{"compound": "LiO8", "space_group": "#166", "method": "r²SCAN+rVV10", "rms displacement at 298 K (Li, c) [Å]": 0.127, "rms displacement at 298 K (Li, perpendicular to c) [Å]": 0.169, "rms displacement at 298 K (O, c) [Å]": 0.135, "rms displacement at 298 K (O, perpendicular to c) [Å]": 0.178}
{"compound": "PbC4NH5S2", "space_group": "P-1", "method": "r²SCAN+rVV10", "rms displacement at 298 K (Pb, a) [Å]": 0.145, "rms displacement at 298 K (Pb, b) [Å]": 0.166, "rms displacement at 298 K (Pb, c) [Å]": 0.124, "rms displacement at 298 K (C, a) [Å]": 0.136, "rms displacement at 298 K (C, b) [Å]": 0.136, "rms displacement at 298 K (C, c) [Å]": 0.129}
{"compound": "As2S5", "space_group": "C2/c", "method": "r²SCAN+rVV10", "rms displacement at 298 K (As, a) [Å]": 0.146, "rms displacement at 298 K (As, b) [Å]": 0.186, "rms displacement at 298 K (As, c) [Å]": 0.146, "rms displacement at 298 K (S, a) [Å]": 0.161, "rms displacement at 298 K (S, b) [Å]": 0.220, "rms displacement at 298 K (S, c) [Å]": 0.145}
{"compound": "Ba5F20Nb3O3", "space_group": "#176", "method": "DFT-r2SCAN", "rms displacement at 298 K (Ba, c) [Å]": 0.106, "rms displacement at 298 K (Ba, perpendicular to c) [Å]": 0.105, "rms displacement at 298 K (Nb, c) [Å]": 0.093, "rms displacement at 298 K (Nb, perpendicular to c) [Å]": 0.085, "rms displacement at 298 K (O, c) [Å]": 0.157, "rms displacement at 298 K (O, perpendicular to c) [Å]": 0.102}
{"compound": "S2TbTl", "space_group": "#166", "method": "r²SCAN+rVV10", "rms displacement at 298 K (Tl, c) [Å]": 0.154, "rms displacement at 298 K (Tl, perpendicular to c) [Å]": 0.144, "rms displacement at 298 K (Tb, c) [Å]": 0.100, "rms displacement at 298 K (Tb, perpendicular to c) [Å]": 0.082, "rms displacement at 298 K (S, c) [Å]": 0.097, "rms displacement at 298 K (S, perpendicular to c) [Å]": 0.093}
{"compound": "Ba3H12Ir2", "space_group": "#164", "method": "DFT-r2SCAN", "rms displacement at 298 K (Ba, c) [Å]": 0.127, "rms displacement at 298 K (Ba, perpendicular to c) [Å]": 0.119, "rms displacement at 298 K (Ir, c) [Å]": 0.103, "rms displacement at 298 K (Ir, perpendicular to c) [Å]": 0.105, "rms displacement at 298 K (H, c) [Å]": 0.185, "rms displacement at 298 K (H, perpendicular to c) [Å]": 0.176}
{"compound": "CdCl3K", "space_group": "#62", "method": "r²SCAN+rVV10", "rms displacement at 298 K (K, a) [Å]": 0.173, "rms displacement at 298 K (K, b) [Å]": 0.142, "rms displacement at 298 K (K, c) [Å]": 0.154, "rms displacement at 298 K (Cd, a) [Å]": 0.146, "rms displacement at 298 K (Cd, b) [Å]": 0.117, "rms displacement at 298 K (Cd, c) [Å]": 0.133}
{"compound": "B3O9RbSr4", "space_group": "#40", "method": "DFT-r2SCAN", "rms displacement at 298 K (B, a) [Å]": 0.077, "rms displacement at 298 K (B, b) [Å]": 0.083, "rms displacement at 298 K (B, c) [Å]": 0.078, "rms displacement at 298 K (O, a) [Å]": 0.099, "rms displacement at 298 K (O, b) [Å]": 0.102, "rms displacement at 298 K (O, c) [Å]": 0.090}
{"compound": "YPSe2S2", "space_group": "P-1", "method": "r²SCAN+rVV10", "rms displacement at 298 K (Y, a) [Å]": 0.103, "rms displacement at 298 K (Y, b) [Å]": 0.123, "rms displacement at 298 K (Y, c) [Å]": 0.145, "rms displacement at 298 K (P, a) [Å]": 0.103, "rms displacement at 298 K (P, b) [Å]": 0.110, "rms displacement at 298 K (P, c) [Å]": 0.131}
{"compound": "F6MgMnV", "space_group": "#102", "method": "r²SCAN+U", "rms displacement at 298 K (F, c) [Å]": 0.093, "rms displacement at 298 K (F, perpendicular to c) [Å]": 0.113}
{"compound": "8H perovskite Ba4NaO12Ru3", "method": "DFT-r2SCAN", "rms displacement at 298 K (O, c) [Å]": 0.095, "rms displacement at 298 K (O, perpendicular to c) [Å]": 0.096}
{"compound": "Cr2VMoO6", "space_group": "R3", "method": "r²SCAN+U", "rms displacement at 298 K (Cr, c) [Å]": 0.057, "rms displacement at 298 K (Cr, perpendicular to c) [Å]": 0.055, "rms displacement at 298 K (V, c) [Å]": 0.058, "rms displacement at 298 K (V, perpendicular to c) [Å]": 0.057, "rms displacement at 298 K (Mo, c) [Å]": 0.056, "rms displacement at 298 K (Mo, perpendicular to c) [Å]": 0.054}
{"compound": "Mn3Sb4(N2H4)2(OH)2S8", "space_group": "P-1", "method": "r²SCAN+rVV10", "rms displacement at 298 K (Mn, a) [Å]": 0.144, "rms displacement at 298 K (Mn, b) [Å]": 0.108, "rms displacement at 298 K (Mn, c) [Å]": 0.126, "rms displacement at 298 K (Sb, a) [Å]": 0.123, "rms displacement at 298 K (Sb, b) [Å]": 0.120, "rms displacement at 298 K (Sb, c) [Å]": 0.123}
{"compound": "Ba2F10Mg3", "space_group": "#12", "method": "DFT-r2SCAN", "rms displacement at 298 K (F, a) [Å]": 0.106, "rms displacement at 298 K (F, b) [Å]": 0.113, "rms displacement at 298 K (F, c) [Å]": 0.112}
{"compound": "CaGaIrO6", "space_group": "#163", "method": "DFT-r2SCAN", "rms displacement at 298 K (Ca, c) [Å]": 0.080, "rms displacement at 298 K (Ca, perpendicular to c) [Å]": 0.096, "rms displacement at 298 K (Ga, c) [Å]": 0.110, "rms displacement at 298 K (Ga, perpendicular to c) [Å]": 0.076, "rms displacement at 298 K (Ir, c) [Å]": 0.082, "rms displacement at 298 K (Ir, perpendicular to c) [Å]": 0.066}
{"compound": "Cu2HgSe2SiTe2", "space_group": "#5", "method": "r²SCAN+rVV10", "rms displacement at 298 K (Si, a) [Å]": 0.098, "rms displacement at 298 K (Si, b) [Å]": 0.101, "rms displacement at 298 K (Si, c) [Å]": 0.100, "rms displacement at 298 K (Te, a) [Å]": 0.114, "rms displacement at 298 K (Te, b) [Å]": 0.109, "rms displacement at 298 K (Te, c) [Å]": 0.107}
{"compound": "MnO6Sr2W", "space_group": "#14", "method": "r²SCAN+U", "rms displacement at 298 K (W, a) [Å]": 0.059, "rms displacement at 298 K (W, b) [Å]": 0.060, "rms displacement at 298 K (W, c) [Å]": 0.061, "rms displacement at 298 K (O, a) [Å]": 0.091, "rms displacement at 298 K (O, b) [Å]": 0.097, "rms displacement at 298 K (O, c) [Å]": 0.094}
{"compound": "BaLaAgTe2Se", "space_group": "Cmcm", "method": "r²SCAN+rVV10", "rms displacement at 298 K (Se, a) [Å]": 0.098, "rms displacement at 298 K (Se, b) [Å]": 0.108, "rms displacement at 298 K (Se, c) [Å]": 0.093}
{"compound": "BCaNi4", "space_group": "#191", "method": "DFT-r2SCAN", "rms displacement at 298 K (Ca, c) [Å]": 0.086, "rms displacement at 298 K (Ca, perpendicular to c) [Å]": 0.088, "rms displacement at 298 K (Ni, c) [Å]": 0.073, "rms displacement at 298 K (Ni, perpendicular to c) [Å]": 0.089, "rms displacement at 298 K (B, c) [Å]": 0.072, "rms displacement at 298 K (B, perpendicular to c) [Å]": 0.081}
{"compound": "Ba5In4Te4S7", "space_group": "Imm2", "method": "r²SCAN+rVV10", "rms displacement at 298 K (Te, a) [Å]": 0.104, "rms displacement at 298 K (Te, b) [Å]": 0.120, "rms displacement at 298 K (Te, c) [Å]": 0.149, "rms displacement at 298 K (S, a) [Å]": 0.122, "rms displacement at 298 K (S, b) [Å]": 0.122, "rms displacement at 298 K (S, c) [Å]": 0.113}
{"compound": "BCPr2", "space_group": "#12", "method": "r²SCAN+rVV10", "rms displacement at 298 K (C, a) [Å]": 0.109, "rms displacement at 298 K (C, b) [Å]": 0.097, "rms displacement at 298 K (C, c) [Å]": 0.090}
{"compound": "Al3N4Y", "space_group": "#8", "method": "DFT-r2SCAN", "rms displacement at 298 K (Y, a) [Å]": 0.071, "rms displacement at 298 K (Y, b) [Å]": 0.065, "rms displacement at 298 K (Y, c) [Å]": 0.065, "rms displacement at 298 K (Al, a) [Å]": 0.066, "rms displacement at 298 K (Al, b) [Å]": 0.064, "rms displacement at 298 K (Al, c) [Å]": 0.065}
{"compound": "FeAs2O6", "space_group": "C2/m", "method": "r²SCAN+U", "rms displacement at 298 K (Fe, a) [Å]": 0.075, "rms displacement at 298 K (Fe, b) [Å]": 0.074, "rms displacement at 298 K (Fe, c) [Å]": 0.071, "rms displacement at 298 K (As, a) [Å]": 0.052, "rms displacement at 298 K (As, b) [Å]": 0.052, "rms displacement at 298 K (As, c) [Å]": 0.065}
{"compound": "CuLa2S4", "space_group": "#14", "method": "DFT-r2SCAN", "rms displacement at 298 K (La, a) [Å]": 0.097, "rms displacement at 298 K (La, b) [Å]": 0.085, "rms displacement at 298 K (La, c) [Å]": 0.103, "rms displacement at 298 K (Cu, a) [Å]": 0.170, "rms displacement at 298 K (Cu, b) [Å]": 0.181, "rms displacement at 298 K (Cu, c) [Å]": 0.111}
{"compound": "Ge2N2O", "space_group": "#44", "method": "DFT-r2SCAN", "rms displacement at 298 K (Ge, a) [Å]": 0.056, "rms displacement at 298 K (Ge, b) [Å]": 0.072, "rms displacement at 298 K (Ge, c) [Å]": 0.064, "rms displacement at 298 K (O, a) [Å]": 0.105, "rms displacement at 298 K (O, b) [Å]": 0.072, "rms displacement at 298 K (O, c) [Å]": 0.090}
{"compound": "AuCN", "space_group": "#183", "method": "r²SCAN+rVV10", "rms displacement at 298 K (Au, c) [Å]": 0.092, "rms displacement at 298 K (Au, perpendicular to c) [Å]": 0.156, "rms displacement at 298 K (C, c) [Å]": 0.095, "rms displacement at 298 K (C, perpendicular to c) [Å]": 0.153, "rms displacement at 298 K (N, c) [Å]": 0.094, "rms displacement at 298 K (N, perpendicular to c) [Å]": 0.166}
{"compound": "Bi2CaMg2", "space_group": "#164", "method": "r²SCAN+rVV10", "rms displacement at 298 K (Ca, c) [Å]": 0.117, "rms displacement at 298 K (Ca, perpendicular to c) [Å]": 0.121, "rms displacement at 298 K (Mg, c) [Å]": 0.118, "rms displacement at 298 K (Mg, perpendicular to c) [Å]": 0.117, "rms displacement at 298 K (Bi, c) [Å]": 0.104, "rms displacement at 298 K (Bi, perpendicular to c) [Å]": 0.102}
{"compound": "F5SrW", "space_group": "#15", "method": "r²SCAN+U", "rms displacement at 298 K (F, a) [Å]": 0.167, "rms displacement at 298 K (F, b) [Å]": 0.172, "rms displacement at 298 K (F, c) [Å]": 0.182}
{"compound": "AsCrO6Sn", "space_group": "#102", "method": "r²SCAN+U", "rms displacement at 298 K (O, c) [Å]": 0.058, "rms displacement at 298 K (O, perpendicular to c) [Å]": 0.072}
{"compound": "CsF3Fe", "space_group": "#15", "method": "r²SCAN+U", "rms displacement at 298 K (Cs, a) [Å]": 0.110, "rms displacement at 298 K (Cs, b) [Å]": 0.109, "rms displacement at 298 K (Cs, c) [Å]": 0.114, "rms displacement at 298 K (Fe, a) [Å]": 0.090, "rms displacement at 298 K (Fe, b) [Å]": 0.090, "rms displacement at 298 K (Fe, c) [Å]": 0.087}
{"compound": "α-PbCl2-type F2Mn", "method": "r²SCAN+U", "rms displacement at 298 K (Mn, a) [Å]": 0.090, "rms displacement at 298 K (Mn, b) [Å]": 0.094, "rms displacement at 298 K (Mn, c) [Å]": 0.095, "rms displacement at 298 K (F, a) [Å]": 0.110, "rms displacement at 298 K (F, b) [Å]": 0.108, "rms displacement at 298 K (F, c) [Å]": 0.110}
{"compound": "BiCuSe3Sr", "space_group": "#11", "method": "r²SCAN+rVV10", "rms displacement at 298 K (Cu, a) [Å]": 0.151, "rms displacement at 298 K (Cu, b) [Å]": 0.140, "rms displacement at 298 K (Cu, c) [Å]": 0.138, "rms displacement at 298 K (Se, a) [Å]": 0.110, "rms displacement at 298 K (Se, b) [Å]": 0.097, "rms displacement at 298 K (Se, c) [Å]": 0.107}